DFT results

We ran r2SCAN on Al$_4$CO$_4$ (space group Cmc2$_1$, no. 36) and found that its closest Al–O contact distance is 1.75 Å and its closest Al–C contact distance is 1.90 Å.
When Rb$_2$K$_2$HgAs$_2$ (space group R$\bar{3}$m, no. 166) is calculated with r²SCAN+rVV10, the closest Hg–As contact distance is 2.48 Å, the closest Rb–As contact distance is 3.45 Å and the closest K–As contact distance is 3.48 Å.
We ran r2SCAN on Ba3Cu3Sc3InO12 (space group I222) and found that its closest Cu–O contact distance is 1.94 Å, its closest Sc–O contact distance is 2.01 Å, its closest In–O contact distance is 2.10 Å and its closest Ba–O contact distance is 2.68 Å.
When Ba$_3$Nb$_2$S$_9$ (space group P2$_1$/c, no. 14) is calculated with r²SCAN+rVV10, the closest S–S contact distance is 2.12 Å, the closest Nb–S contact distance is 2.25 Å and the closest Ba–S contact distance is 3.16 Å.
When Fr2Tl3Cl5 (space group C2/m) is calculated with r²SCAN+rVV10, the closest Tl–Cl contact distance is 3.08 Å and the closest Fr–Cl contact distance is 3.53 Å.
When HfTiAs$_2$Te$_2$ (space group Imm2, no. 44) is calculated with r2SCAN, the closest As–As contact distance is 2.61 Å, the closest Ti–As contact distance is 2.73 Å, the closest Hf–As contact distance is 2.80 Å and the closest Ti–Te contact distance is 2.86 Å.
When Fe$_3$PtP$_4$ (space group Pm, no. 6) is calculated with r2SCAN, the closest Fe–P contact distance is 2.15 Å and the closest Pt–P contact distance is 2.31 Å.
We ran r2SCAN on Th$_3$P$_4$ (space group I$\bar{4}$3d, no. 220) and found that its closest Th–P contact distance is 2.95 Å.
When K$_2$TlSbI$_6$ (space group R3, no. 146) is calculated with r²SCAN+rVV10, the closest Sb–I contact distance is 3.03 Å, the closest Tl–I contact distance is 3.34 Å and the closest K–I contact distance is 3.48 Å.
When Pd$_8$GeBi$_2$ (space group C2/m, no. 12) is calculated with r2SCAN, the closest Pd–Ge contact distance is 2.47 Å and the closest Pd–Bi contact distance is 2.70 Å.
We ran r2SCAN on ScTiAg4Al2 (space group P4/mmm) and found that its closest Ag–Al contact distance is 2.78 Å, its closest Ti–Ag contact distance is 2.78 Å and its closest Sc–Ag contact distance is 2.84 Å.
We ran r2SCAN on Ca$_2$Au$_3$Si (space group Pmm2, no. 25) and found that its closest Au–Si contact distance is 2.46 Å, its closest Au–Au contact distance is 2.77 Å and its closest Ca–Au contact distance is 3.07 Å.